First-principles data

compound & space group & functional & remark & result \\
\hline
trigonal CuPd2 & P-3m1 & r2SCAN & - & total magnetic moment 0.00 μB/formula unit \\
rhombohedral In4CdBr6 & R32 & r2SCAN+rVV10 & - & net moment m per formula unit 0.00 μ_B \\
rhombohedral FeGdH6 & R-3m & r2SCAN & - & magnetic moment 6.0 μB per formula unit \\
rhombohedral TiKSe2 & R3m & r2SCAN & another spin order may be lower & total magnetic moment per formula unit 1.0 μB \\
rhombohedral TaON & R-3m & r2SCAN & - & magnetic moment per formula unit 0.00 μB \\
CoCaSi2O6 pyroxene & - & r2SCAN+U & - & total magnetic moment per formula unit 0.00 μB \\
L12 PtFe3 & Pm-3m & BLYP & - & net moment m per formula unit 8.55 μ_B \\
orthorhombic Mn2VO6 & Cmce & r2SCAN & another spin order may be lower & magnetic moment per formula unit 7.00 μB \\
monoclinic InAsSe & C2/m & vdW-DF-cx & - & total spin moment 0.00 μB per formula unit \\
Y2Mg2Si2Te & P63/mmc & r2SCAN+rVV10 & - & net moment per formula unit 0.00 μB \\
C40 VSi2 & - & revPBE+D3 & - & net moment per formula unit 0.00 μB \\
orthorhombic AlCa2F7 & Pnma & r2SCAN & - & magnetic moment 0.00 μB per formula unit \\